DFT results

When CaNiN2 (space group Pccm, no. 49) is calculated with r2SCAN, the cell volume is 1306 Å³ and the number of formula units Z is 18.
We ran r2SCAN on RuCoNi3Ag3 (space group P1) (remark: doubtful) and found that its cell volume is 108.9 Å³ and its number of formula units Z is 1.
We ran vdW-DF-C09 on VAu3 (space group Pm-3m, no. 221) and found that its cell volume is 67.17 Å³ and its number of formula units Z is 1.
When HgCd5S4Te2 (space group R3, no. 146) is calculated with HISS, the volume of the unit cell (hexagonal axes, Z = 3) is 1011 Å³ and the volume per atom is 28.09 Å³.
When CoScAlO4 (space group R3m, no. 160) is calculated with r2SCAN+U, the unit-cell volume (hexagonal axes, 21 atoms) is 227.4 Å³.
When Sc3Ni6Si2 (space group Im-3m) is calculated with r2SCAN, the conventional cell volume (Z = 4) is 595.8 Å³ and the volume per atom is 13.54 Å³.
We ran PBE on 2H-SiC and found that its unit cell volume is 42.00 Å³ and its number of atoms in the cell is 4.
We ran r2SCAN on Ba3Mo2O9 (space group P63/mmc, no. 194) and found that its cell volume is 410.5 Å³ and its number of formula units Z is 2.
When BaPdN (space group P42/mmc, no. 131) is calculated with r2SCAN, the unit cell volume is 126.1 Å³, the number of formula units Z is 2 and the volume per atom is 21.02 Å³.
We ran PBE+D3(BJ) on orthorhombic SrCuO2 and found that its cell volume is 233.1 Å³ and its number of atoms in the cell is 16.
When KSrHgSb (space group P-43m, no. 215) is calculated with PET-OMat-S+D3(BJ) (machine-learned potential), the unit-cell volume (16 atoms) is 522.0 Å³ and the volume per atom is 32.62 Å³.
When Ni2CuAl2 (space group P3m1) is calculated with r2SCAN, the unit-cell volume (5 atoms) is 65.24 Å³.
When CdWN2 (space group P63mc, no. 186) is calculated with r2SCAN+rVV10, the unit cell volume (Z = 2) is 95.04 Å³.
When MoSi2-type Zr2Pd (space group I4/mmm, no. 139) is calculated with PBE, the cell volume is 121.2 Å³ and the number of formula units Z is 2.
We ran PBEsol on Mn4As3 (space group C2/m, no. 12) (remark: not the ground state) and found that its volume of the unit cell (28 atoms) is 383.9 Å³.
When VPt2Si3 (space group Pmc21, no. 26) is calculated with r2SCAN, the unit cell volume is 171.5 Å³ and the number of formula units Z is 2.
We ran PBEsol on Zr3Pd4As4 (space group I-42m, no. 121) and found that its unit cell volume (Z = 2) is 437.0 Å³ and its volume per atom is 19.86 Å³.
When Y2HfTiO7 (space group Cm, no. 8) is calculated with MACE-MPA-0 (machine-learned potential), the unit cell volume (44 atoms) is 573.3 Å³.
We ran r2SCAN on In4PbBi5 (space group P3m1, no. 156) and found that its conventional cell volume is 780.8 Å³, its number of atoms in the cell is 20 and its volume per atom is 39.04 Å³.
We ran PBE on CuAu-I AlGaAs2 and found that its unit cell volume is 94.60 Å³, its number of formula units Z is 1 and its volume per atom is 23.65 Å³.
When CdScInCl6 (space group P312, no. 149) is calculated with r2SCAN+rVV10, the conventional cell volume (Z = 1) is 256.7 Å³.
When CrF3 (space group R-3c) is calculated with r2SCAN+rVV10, the cell volume (hexagonal axes) is 270.7 Å³, the number of formula units Z is 6 and the volume per atom is 11.28 Å³.
We ran PBEsol on MgGa3 (space group Pm-3m, no. 221) and found that its cell volume is 71.15 Å³, its number of formula units Z is 1 and its volume per atom is 17.79 Å³.
We ran r2SCAN+rVV10 on IrI3 (space group R-3) and found that its volume of the unit cell (hexagonal axes) is 786.0 Å³ and its number of atoms in the cell is 24.